First-principles data

Within r²SCAN+U, CaCo3(P2O7)2 [#14] is found to have a stiffness coefficient c11 of 155 GPa, a stiffness coefficient c12 of 61.5 GPa, a stiffness coefficient c13 of 76.3 GPa, a stiffness coefficient c22 of 145 GPa, a stiffness coefficient c23 of 78.2 GPa and a stiffness coefficient c33 of 206 GPa.
Within r²SCAN+U, LuVO3 [#62] is found to have a specific heat c at T = 300 K of 0.355 J g⁻¹ K⁻¹.
Within r²SCAN, La2Ni2Si [#71] is found to have a G of 21.5 GPa, a Young's modulus of elasticity of 58.5 GPa, a Poisson ratio (ν) of 0.36, a mass density of 7.03 g/cm3, a bulk modulus −V(∂P/∂V) of 64.9 GPa and a universal elastic anisotropy (A_U) of 1.5.
SrYScTe4 [#10] was studied in r²SCAN + spin-orbit coupling (remark: The undoped crystal's own electrons and holes change the coefficient by 10 μV/K or more up to 10¹⁸ per cm³ at 600 K and up to 10¹⁹ at 900 K, and the second set's often at heavier doping and lower temperature too. Those values hang on the gap, and on giving electrons and holes the same relaxation time. r2SCAN usually makes a gap too narrow. HSE06 gives these bands a gap of 0.73 eV), where its relaxation-time-normalized electrical conductivity of the undoped crystal at 300 K equals 0.00078 ×10¹⁸ per Ω m s, its relaxation-time-normalized electrical conductivity of the undoped crystal at 600 K equals 0.092 ×10¹⁸ per Ω m s and its relaxation-time-normalized electrical conductivity of the undoped crystal at 900 K equals 0.59 ×10¹⁸ per Ω m s.
CsLiZrBr6 [#163] was studied in r²SCAN+rVV10, where its V_zz(Cs) equals -6.03 ×10²¹ V/m², its asymmetry parameter of the electric field gradient at Cs equals 0.00, its Cs quadrupolar coupling constant C_Q (absolute value) equals 0.500 MHz, its highest-frequency Cs NQR line equals 0.107 MHz, its V_zz(Li) equals 0.00 ×10²¹ V/m² and its V_zz(Zr) equals -0.47 ×10²¹ V/m².
Within r²SCAN, K2NaTlZn6O8 [#4] (temperature: 400) is found to have a highest principal lattice thermal conductivity (LTC) at 400 K from an r2SCAN phonon BTE calculation of 1.20 W/m·K, a direction-averaged phonon thermal conductivity of the isotopically pure crystal at 400 K from the Boltzmann transport equation with r2SCAN of 0.98 W/m·K, a four-phonon scattering fraction for heat-carrying modes at 400 K from the Boltzmann transport equation with r2SCAN of 14.4 %, a phonon mean free path at 50% cumulative lattice thermal conductivity at 400 K (BTE, r2SCAN) of 5.9 nm, a BTE-calculated LTC along the a axis at 400 K using r2SCAN of 0.79 W/m·K and a κ_ph(400 K) parallel to b from the Peierls–Boltzmann equation at the r²SCAN level of 0.97 W/m·K.
La3Zn2Al3 [#63] was studied in r²SCAN, where its ⟨V_Bader⟩(La) equals 25.6 Å^3, its ⟨V_Bader⟩(Zn) equals 23.9 Å^3 and its ⟨V_Bader⟩(Al) equals 24.2 Å^3.
La4Mg5 [#139] was studied in r²SCAN, where its mass density equals 4.11 g/cm3.